Na₂ZnBr₄ (Cmmm) (+2% biaxial strain in the (001) plane, other dimensions held) was studied in HSEsol, where its calculated band gap equals 4.33 eV. ordered InBr₀.₅Cl₀.₅ (Pmmm) (3 + 3 superlattice) was studied in HISS, where its calculated band gap equals 1.99 eV. Mg₇S₂Se₃Te₂ (R3m) (+1% biaxial strain in the (0001) plane) was studied in HSE06, where its calculated band gap equals 2.28 eV. Within HSE06+D3(BJ), TiMoReS₆ (Cm) is found to have a calculated band gap of 0.00 eV. SrNiH6 (R-3m) was studied in r2SCAN, where its calculated band gap equals 2.52 eV. Within HISS, SbVO₄ (P2₁/c) (remark: not the ground state; doubtful) is found to have a calculated band gap of 3.05 eV. TiCoIrAl (P4₂22) (on the lattice of TiCoNiAl) was studied in HSE06, where its calculated band gap equals 0.00 eV. CaAl2O4 (P21/m) was studied in WC, where its calculated band gap equals 5.09 eV.